First-principles data

With r2SCAN+rVV10 shifted to the HSE06 gap, we obtain for Cs₂KLuCl₆ in Fm3̄m, cubic an energy at which direct absorption first reaches 10 per micrometre of 6.97 eV, a 589 nm absorption coefficient due to k-conserving transitions of 0.00 per μm and an ideal solar conversion efficiency of a 0.5 micron thick PV cell without phonon-assisted absorption of 0.0 %.

Calculations on Tl3AsS4 in Pnma with optB88-vdW yield a formation energy from the elements of -0.34 eV/atom.

With r2SCAN meta-GGA, we obtain for the neutral point defect V_{N} in SrCaN in R3m, rhombohedral (N-rich) a ΔE_f of 2.55 eV.

With r2SCAN+rVV10, we obtain for Ag₃Sn₄Se₈ in C2/m, monoclinic a Bader partial charge averaged over Ag sites of 0.40 e, a Bader partial charge averaged over Sn sites of 1.14 e and a Bader partial charge averaged over Se sites of -0.72 e.

With r2SCAN meta-GGA, we obtain for Am₃SbO₃ in C2/m, monoclinic an average atomic basin volume of americium from Bader analysis of 20.5 Å^3, an average atomic basin volume of antimony from Bader analysis of 37.8 Å^3 and an average atomic basin volume of oxygen from Bader analysis of 14.1 Å^3.

With r2SCAN+U shifted to the HSE06 gap, we obtain for Sr5Mn5O13 in P4/m a refractive index in the long-wavelength limit of 2.39, an optical permittivity ε_opt of 5.72, an optical constant n at 589 nm of 2.94, a birefringence Δn at long wavelengths of 0.256, a birefringence value (Δn) at λ = 589 nm of 1.101 and an energy at which direct absorption first reaches 1 per micrometre of 2.03 eV.

With HSE06 + spin-orbit coupling, we obtain for holes in BiCuOTe in P4/nmm, tetragonal a thermoelectric power at 900 K and a carrier density of 1e+18 cm⁻³ of -40 μV/K, a thermoelectric power at 900 K and a carrier density of 1e+19 cm⁻³ of -10 μV/K, a thermoelectric power at 900 K and a carrier density of 1e+20 cm⁻³ of 190 μV/K and a thermoelectric power at 900 K and a carrier density of 1e+21 cm⁻³ of 128 μV/K.

Calculations on Rb₃AuI₂ in Immm, orthorhombic with LAK (remark: doubtful: it includes the strain energy of another functional's geometry) yield a formation energy from the elements of -1.44 eV/atom.

Calculations on Ac2BiHO in I-4m2 with r2SCAN meta-GGA yield a volume of 24.4 A^3/atom.

With DFT (PBEsol), we obtain for Ag4RhNi in I422 (remark: without LO-TO splitting) a highest Γ-point phonon frequency of 322 1/cm.

Calculations on Th₂H₂Se₃ in Immm, orthorhombic with r2SCAN meta-GGA yield a c-axis hole effective mass of 0.18 m₀, a m_h* along b of 0.55 m₀ and an a-axis hole effective mass of 0.92 m₀.

Calculations on NbNiGe in I4/mmm, tetragonal with r2SCAN meta-GGA yield an ε_2 at 3 eV excluding the intraband (Drude) term of 18 and an ε_2 at 5 eV excluding the intraband (Drude) term of 8.8.

Calculations on CuGa₂Al in P2₁/m, monoclinic with r2SCAN meta-GGA yield a Bader partial charge averaged over Cu sites of -1.06 e, a Bader partial charge averaged over Ga sites of -0.07 e and a Bader partial charge averaged over Al sites of 1.21 e.

Calculations on U₂O(PO₄)₂ in Cmce, orthorhombic with r2SCAN+U yield an average second-order on-site IFC of U atoms of 344 N/m, an average second-order on-site IFC of P atoms of 986 N/m and an average second-order on-site IFC of O atoms of 301 N/m.

Calculations on the point defect V_{Te} in Y₂Te₃ in R3̄m, rhombohedral (site 6c at 0 0 0.22) with r2SCAN+rVV10 with HSE06 band edges (remark: further charges may be stable) yield a photoluminescence linewidth at room temperature for recombination of a conduction-band electron with the defect in charge state +2 of 0.33 eV.

Calculations on cubic K₃Bi with r2SCAN+rVV10 yield a crystallographic density D_x of 3.50 g/cc, a decomposition energy ΔE_d (compound minus competing phases) of -111 meV atom⁻¹ and an atomization energy per atom of 1.84 eV/atom. Experimentally, K3Bi (hexagonal, P63/mmc) has a density of 2.98 g/cm³ (calculated (X-ray) density).

With r2SCAN meta-GGA, we obtain for RuIrPdPt in P4mm, tetragonal an incompressibility of 279 GPa.

Calculations on BaSrGa4 in Immm with r2SCAN meta-GGA yield a volume of 27.4 A^3/atom.

With PET-OMat-S (machine-learned potential), we obtain for Al₂TeSe₄ in I4/m, tetragonal an incompressibility of 17 GPa.

Calculations on TaCoNiRh in Pmmm with r2SCAN meta-GGA yield an ε_2 at 3 eV excluding the intraband (Drude) term of 32 and an ε_2 at 5 eV excluding the intraband (Drude) term of 9.3.

Calculations on HfZr₃Ir₄Sb₄ in P4̄2m, tetragonal with r2SCAN meta-GGA yield a formation energy from the elements of -0.80 eV/atom.

With r2SCAN meta-GGA, we obtain for the Cs₂Cr₃Te₄(001) surface in C2/c, monoclinic a surface ionization energy of 3.03 eV.

With r2SCAN+rVV10, we obtain for BaEuI₂F₂ in P4mm, tetragonal a magnitude of the Eu quadrupole coupling constant of 244 MHz, a highest NQR transition frequency for Eu of 73.1 MHz, a main component V_zz of the EFG tensor at F of 1.95 ×10²¹ V/m² and an EFG asymmetry (F) of 0.08.

Calculations on Na₃RuO₅ in P3₁21, trigonal with r2SCAN meta-GGA yield a main component V_zz of the EFG tensor at Ru of 25.5 ×10²¹ V/m², an EFG asymmetry (Ru) of 0.72, a magnitude of the Ru quadrupole coupling constant of 284 MHz and a highest NQR transition frequency for Ru of 78.6 MHz.